Simulation summary

[r²SCAN shifted to the HSE06 gap] VSbO₅ in C2/c: energy at which direct absorption first reaches 1 per micrometre = 4.14 eV, calculated absorption onset relative to the band gap = 0.66 eV, energy at which direct absorption first reaches 10 per micrometre = 4.56 eV, α_direct at λ = 589 nm = 0.00 per μm, maximum theoretical PV efficiency for a 0.5-micrometer-thick absorber (direct absorption only) = 0.1 %
[r²SCAN] NiSc₆Se₅ in C2/m: distance between the nearest nickel and scandium atoms = 2.48 Å, distance between the nearest scandium and selenium atoms = 2.74 Å
[r²SCAN+rVV10] CaGeS₂ in P2₁/m: energy above hull (E_hull) = 97 meV per atom, cohesive energy of the solid = 4.42 eV/atom, ρ_calc = 3.35 g/cm³
[HSE06 with spin–orbit coupling] C₆H₄Cu₂N₄S₂ in P2₁/c, electrons: Seebeck coefficient α for a doping density of 1e+18/cm³ at 900 K = -767 μV/K, Seebeck coefficient α for a doping density of 1e+19/cm³ at 900 K = -569 μV/K, Seebeck coefficient α for a doping density of 1e+20/cm³ at 900 K = -370 μV/K, Seebeck coefficient α for a doping density of 1e+21/cm³ at 900 K = -163 μV/K
[r²SCAN] Sc₆P₂Te₃Se in C2/m: volume-normalised absorption cross-section of a small spherical particle in water over 400–700 nm = 13 μm²/μm³, volume-normalised absorption cross-section of a small spherical particle in water over 700–1350 nm = 12 μm²/μm³
[r²SCAN] Sc2TiZn3 in P4/mmm: plasma frequency = 3.31 eV, RMS Fermi velocity = 3.75 ×10⁵ m/s, interconnect figure of merit ρλ = 17.6 ×10⁻¹⁶ Ω m², min. plasma freq. = 3.00 eV, highest plasma frequency ω_p in any direction = 3.46 eV, ρ_0λ along the best axis = 16.5 ×10⁻¹⁶ Ω m²
[r²SCAN] WAlB in Cmcm, (110)-oriented surface, terminated by B over B and, on the other side, terminated by Al over W: γ_avg = 2.89 J/m², average of the principal surface stresses (mean of both faces, tension positive) = 2.6 N/m
[r²SCAN+rVV10] Rh₂SbTe₂ in P6₃/mmc: electronic DOS at the Fermi energy = 0.40 per eV per atom
[r²SCAN+U] CaCrP₂O₇ in P1̄, (100)-oriented surface, terminated by O over O, O and Ca: site-projected magnetic moment of the outermost Cr atoms = 3.13 Bohr magnetons
[r²SCAN+rVV10] C₁₅H₁₂Au₂Cl₆N₄ in P1̄: energy above hull (E_hull) = 289 meV per atom, cohesive energy of the solid = 4.66 eV/atom, ρ_calc = 2.80 g/cm³, SOC-corrected formation energy = -0.093 eV/atom
[PBE0] β-Ga₂O₃ in C2/m, S-on-O substitution complexed with a Fe-on-Ga substitution (remark: Fe_Ga–S_O(+5) may not be converged; the host may rearrange around Fe_Ga–S_O(+5); S_O(+4) may not be converged; the host may rearrange around S_O(+4)): pair binding energy for Fe_{Ga}• + S_{O}•••• ⇌ (Fe_{Ga}–S_{O})••••• (energy released on pairing) = 0.25 eV
[r²SCAN+rVV10] GeAsTe₂ in P4/mmm, interstitial S atom (remark: for that concentration alone, with the framework broken): interstitial sulfur binding energy = -0.77 eV
[GGA-PBEsol] GaWCN in P3m1, on the lattice of AlWCN: calculated bandgap energy = 0.0 eV
[r²SCAN] Fe₃Pt₁₃ in Amm2 (remark: metallic, and in good metals electrons carry most of the heat): bulk-to-shear modulus ratio = 3.50, longitudinal wave velocity = 4.24 km/s, speed of sound (transverse waves) = 1.93 km/s, v_m = 2.17 km/s, T_Debye = 263 K, minimum phonon thermal conductivity = 0.74 W/(m K)
[r²SCAN with spin–orbit coupling] Zr₃Fe₈Al in R3m: spin-only magnetisation = 1.01 T
[HSE06] Ba₂La₂O₅ in C2/m: calculated bandgap energy = 4.2 eV